DFT results

compound & symmetry & method & result \\
\hline
Ag2Se & P-3m1 & optPBE-vdW & volume of the conventional unit cell (3 atoms) 64.32 Å³ \\
Au2Si & Fm-3m & SCAN & unit cell volume (12 atoms) 206.5 Å³; volume per atom 17.21 Å³ \\
NbI3Br2 & P-1 & r2SCAN+D4 & cell volume 443.6 Å³; number of atoms in the cell 12; volume per atom 36.97 Å³ \\
Mo4CoRh & F-43m & GGA-PBEsol & cell volume V (Z = 4) 362.2 Å³ \\
SrGa3Si3 & Pm-3n & r2SCAN meta-GGA & volume of the unit cell (Z = 2) 322.8 Å³ \\
In3GaS4 & R3m & r2SCAN+D3(BJ) & unit cell volume (hexagonal axes) 603.2 Å³; number of formula units Z 3 \\
AgCuHgSnS4 & I-4 & r2SCAN meta-GGA & volume of the unit cell 366.7 Å³; number of formula units Z 2 \\
FeCrTeO6 & P42nm & r2SCAN+U & volume of the conventional unit cell (18 atoms) 191.2 Å³; volume per atom 10.62 Å³ \\
LaBeSbO & P4/nmm & MACE-MPA-0 (machine-learned potential) & unit-cell volume (Z = 2) 158.3 Å³; volume per atom 19.78 Å³ \\
KTlH2Cl4 & I422 & MS1 & volume of the conventional unit cell 403.2 Å³; number of atoms in the cell 16 \\
ordered Cs1.5Na0.5WO4 & P-3m1 & GGA-PBEsol & unit cell volume 283.5 Å³; number of atoms in the cell 14 \\
Si4C & C2/m & GGA-PBEsol & unit cell volume 321.5 Å³; number of atoms in the cell 20; volume per atom 16.07 Å³ \\
ZrTi2C3 & Immm & PET-OMAD-S (machine-learned potential) & conventional cell volume 130.9 Å³; number of formula units Z 2; volume per atom 10.91 Å³ \\
Cd2TeSe & I-42d & r2SCAN+rVV10 & unit-cell volume 501.6 Å³; number of formula units Z 4 \\
HgTe & F-43m & r2SCAN+D4 & conventional cell volume (Z = 4) 280.2 Å³ \\
Nb4Zn3Ga6Si3 & Pmm2 & GGA-PBEsol & conventional cell volume (16 atoms) 238.4 Å³ \\
CdAl4P4Te & R3m & GGA-PBEsol & cell volume V (hexagonal axes) 677.1 Å³; number of atoms in the cell 30 \\
UCu2Ge2 & I4/mmm & GGA-PBEsol & cell volume 162.2 Å³; number of atoms in the cell 10 \\
In7SiCAs7S32 & P1 & r2SCAN+rVV10 & unit cell volume 1176 Å³; number of atoms in the cell 48; volume per atom 24.51 Å³ \\
Ca4YSe5 & I4/m & r2SCAN meta-GGA & cell volume 508.6 Å³; number of atoms in the cell 20 \\
ordered In0.75Ga0.25As0.5Sb0.5 & Pmm2 & GGA-PBEsol & unit cell volume (8 atoms) 237.7 Å³ \\
NaBaTeF & P4/nmm & r2SCAN+rVV10 & volume of the unit cell 216.6 Å³; number of formula units Z 2; volume per atom 27.07 Å³ \\
TaVB4 & P6/mmm & rVV10 & cell volume (6 atoms) 51.70 Å³ \\
Y2ZnGa & Amm2 & r2SCAN+SOC & volume of the conventional unit cell (8 atoms) 189.1 Å³ \\